First-principles data

[r2SCAN0] Al5P3AsSb (R3m): cell volume (hexagonal axes) = 671.1 Å³, number of atoms in the cell = 30
[HISS] CrBa2SbO6 (Fm-3m): cell volume = 512.7 Å³, number of formula units Z = 4
[r2SCAN+U] Ni2Ag3Li2F10 (I4/mmm): cell volume = 816.7 Å³, number of formula units Z = 4, volume per atom = 12.01 Å³
[DFT (LDA)] ZrAg5 (P4/mmm): cell volume (Z = 1) = 100.6 Å³, volume per atom = 16.76 Å³
[MACE-MPA-0 (machine-learned potential)] Nb3TaP4 (C2/m): cell volume = 261.1 Å³, number of formula units Z = 2
[PET-OMat-S (machine-learned potential)] HgCd2SnS4 (I-42m): cell volume = 453.1 Å³, number of formula units Z = 2
[DFT-PBEsol] Zr4Mg3N7 (Cmmm): cell volume = 633.4 Å³, number of atoms in the cell = 56, volume per atom = 11.31 Å³
[rigid-ion Morse (force field)] GeSnO4 (P2_1/c): cell volume (12 atoms) = 127.4 Å³, volume per atom = 10.62 Å³
[r2SCAN+rVV10] cadmium(II) telluride (CdTe): cell volume (Z = 4) = 277.2 Å³
[SCAN] δ-tungsten monocarbide: cell volume (Z = 1) = 20.54 Å³, volume per atom = 10.27 Å³
[DFT (LDA)] Nb2VHfN4 (P2/m): cell volume (8 atoms) = 80.65 Å³
[PET-OMat-S (machine-learned potential)] Nb2CaO5 (Pmmn): cell volume = 230.4 Å³, number of atoms in the cell = 16
[DFT (r2SCAN)] IrZrB (P-62m): cell volume = 122.0 Å³, number of formula units Z = 3
[DFT (r2SCAN)] magnesium boronitride (Mg3BN3) (P6_3/m): cell volume (14 atoms) = 179.1 Å³, volume per atom = 12.79 Å³
[DFT (r2SCAN)] VFe2Os (F-43m): cell volume (16 atoms) = 204.5 Å³, volume per atom = 12.78 Å³
[DFT (r2SCAN)] Ga5Sc4Sr (P4/mmm): cell volume (Z = 1) = 204.3 Å³
[DFT (r2SCAN)] SrLaCo2N2 (P-4m2) (remark: doubtful: a missing or small moment may come from starting with too little spin, or none): cell volume (6 atoms) = 97.89 Å³
[DFT-PBE] Ir3HfB4 (P6_3/m): cell volume (Z = 2) = 176.6 Å³
[r2SCAN+rVV10] SrMgSbAs (Imm2): cell volume = 431.5 Å³, number of atoms in the cell = 16
[DFT (r2SCAN)] HgPbZn8Se6Te4 (C2): cell volume = 1082 Å³, number of formula units Z = 2
[r2SCAN+rVV10] Au4BaAs2 (C2/m): cell volume = 335.2 Å³, number of formula units Z = 2
[r2SCAN+rVV10] RbN4Br (I4/mmm): cell volume (Z = 2) = 303.7 Å³
[DFT (r2SCAN)] Pd3Ca2O8 (C2/m): cell volume (Z = 2) = 331.0 Å³, volume per atom = 12.73 Å³
[DFT-PBEsol] AlCu5Ni6 (Immm): cell volume = 262.2 Å³, number of formula units Z = 2, volume per atom = 10.93 Å³
[OFR2] HgSb4S8 (C2/c): cell volume (104 atoms) = 2491 Å³
[DFT (r2SCAN)] beta-molybdenum digermanide (I4/mmm): cell volume = 90.24 Å³, number of atoms in the cell = 6
[DFT (r2SCAN)] ZnPd2Mg (Pm-3m): cell volume = 235.7 Å³, number of formula units Z = 4, volume per atom = 14.73 Å³
[DFT-PBEsol] Zn2ZrMg (Fm-3m): cell volume = 273.7 Å³, number of formula units Z = 4, volume per atom = 17.11 Å³
[PET-MAD-S 1.6 (machine-learned potential)] Cu2BeBr4 (I-42m): cell volume (Z = 2) = 333.4 Å³, volume per atom = 23.82 Å³
[r2SCAN+rVV10] germanium ditelluride (GeTe2) (P-3m1): cell volume = 81.63 Å³, number of formula units Z = 1
[DFT-PBE] bcc elemental iron: cell volume (2 atoms) = 22.91 Å³
[PET-OMat-S (machine-learned potential)] Ge2N2O (Cmc2_1): cell volume (Z = 4) = 284.6 Å³